DFT results

Calculations on TiNiP in P-62m with r2SCAN yield a formation energy relative to the convex hull of 40 meV per atom, an E_coh of 5.33 eV/atom, an electronic DOS g(EF) of 0.57 per eV per atom, a Sommerfeld parameter γ from the bare DOS at EF of 4.05 mJ/(mol K²) and a calculated density of 6.15 g/cm³.

With r2SCAN, we obtain for La4ZnC in C2/c, monoclinic a formation energy relative to the convex hull of 95 meV per atom, an E_coh of 4.27 eV/atom, an electronic DOS g(EF) of 0.86 per eV per atom, a Sommerfeld parameter γ from the bare DOS at EF of 12.18 mJ/(mol K²) and a calculated density of 5.88 g/cm³.

With r2SCAN, we obtain for Na3PaHf2S6 in C2/m, monoclinic a formation energy relative to the convex hull of 62 meV per atom, an E_coh of 5.01 eV/atom, an electronic DOS g(EF) of 0.34 per eV per atom, a Sommerfeld parameter γ from the bare DOS at EF of 9.6 mJ/(mol K²), a calculated density of 5.74 g/cm³ and a formation energy per atom including spin-orbit coupling of -1.668 eV/atom.

Calculations on Sc6Ir5Zn in Immm with r2SCAN yield a formation energy relative to the convex hull of 7 meV per atom, an E_coh of 6.12 eV/atom, an electronic DOS g(EF) of 0.37 per eV per atom, a Sommerfeld parameter γ from the bare DOS at EF of 10.6 mJ/(mol K²), a calculated density of 10.68 g/cm³ and a formation energy per atom including spin-orbit coupling of -0.999 eV/atom.

With r2SCAN, we obtain for TiTa3Ge2C2 in P3m1, trigonal a formation energy relative to the convex hull of 10 meV per atom, an E_coh of 7.07 eV/atom, an electronic DOS g(EF) of 0.45 per eV per atom, a Sommerfeld parameter γ from the bare DOS at EF of 8.40 mJ/(mol K²), a calculated density of 11.32 g/cm³ and a formation energy per atom including spin-orbit coupling of -0.623 eV/atom.

Calculations on MnCu6Sn in Amm2, orthorhombic with r2SCAN yield a formation energy relative to the convex hull of 69 meV per atom, an E_coh of 3.70 eV/atom, an electronic DOS g(EF) of 0.29 per eV per atom, a Sommerfeld parameter γ from the bare DOS at EF of 5.44 mJ/(mol K²), a calculated density of 8.69 g/cm³ and a formation energy per atom including spin-orbit coupling of 0.037 eV/atom.

With r2SCAN, we obtain for Cr2ZrS4 in C2/m, monoclinic a formation energy relative to the convex hull of 47 meV per atom, an E_coh of 4.76 eV/atom, an electronic DOS g(EF) of 0.43 per eV per atom, a Sommerfeld parameter γ from the bare DOS at EF of 7.07 mJ/(mol K²) and a calculated density of 4.13 g/cm³.

With r2SCAN, we obtain for ZrAu6Zn5 in Cmmm, orthorhombic a formation energy relative to the convex hull of 44 meV per atom, an E_coh of 3.08 eV/atom, an electronic DOS g(EF) of 0.28 per eV per atom, a Sommerfeld parameter γ from the bare DOS at EF of 7.9 mJ/(mol K²), a calculated density of 13.44 g/cm³ and a formation energy per atom including spin-orbit coupling of -0.292 eV/atom.